Simulation summary

We ran HSE06 on Zn vacancy in Zn4SeS3 in P-43m (remark: further charges may be stable) and found that its free-to-bound emission linewidth at 300 K (electron capture in charge state -1) is 0.34 eV.
We ran r2SCAN on Cd1 S2 Te2 Zn3 in R3m, no. 160 and found that its lowest optical phonon frequency at Γ (imaginary shown as negative) is 26.96 cm^-1.
When hole-type charge carriers in half-Heusler YPdBi in F-43m, no. 216 is calculated with HSE06+SOC, the maximum power factor per unit relaxation time (PF/τ) at 300 K is 3.5 ×10¹⁰ W/(m K² s), the maximum power factor per unit relaxation time (PF/τ) at 600 K is 8.9 ×10¹⁰ W/(m K² s) and the maximum power factor per unit relaxation time (PF/τ) at 900 K is 15 ×10¹⁰ W/(m K² s).
We ran sX-LDA on the (110) surface of NaCaP in F-43m (9.5 Å film) and found that its theoretical band-gap energy is 1.39 eV.
We ran LDA on the (11-20) surface plane of Cu3 Ni1 in P-6m2, no. 187 (slab thickness = 3.7 Å) and found that its average DOS within approximately ±0.2 eV of the Fermi level is 0.696 states/eV per atom, its spin polarization near the Fermi level is -41.88 % and its maximum spin magnetic moment on a single atom is 0.623 Bohr magnetons.
When Pd4 S5 Se3 in P3m1, no. 156 is calculated with optB88-vdW, the ΔEf is -0.33 eV atom⁻¹.
When In1 Pt1 Zn2 in P6_3/mmc, no. 194 is calculated with r2SCAN, the unscreened free-carrier plasma energy ħω_p is 6.37 eV, the minimum unscreened plasma energy over polarizations is 5.05 eV, the lowest plasmon energy is 12.82 eV, the solar-weighted absorptance of an optically thick sample is 37 %, the visible transmittance T_vis at a film thickness of 10 nm is 20 % and the hyperbolic spectral bandwidth Δ(ħω) is 0.00 eV.
When Be2 Mg1 N2 in P-3m1, no. 164 is calculated with r2SCAN, the principal component of the electric field gradient at the magnesium site is -0.62 ×10²¹ V/m², the quadrupole asymmetry parameter for magnesium is 0.00, the unsigned quadrupole coupling constant (QCC) of Mg is 3.00 MHz, the highest zero-field quadrupole resonance frequency of the Mg nuclei is 0.901 MHz, the principal component of the electric field gradient at the beryllium site is 0.135 ×10²¹ V/m² and the quadrupole asymmetry parameter for beryllium is 0.00.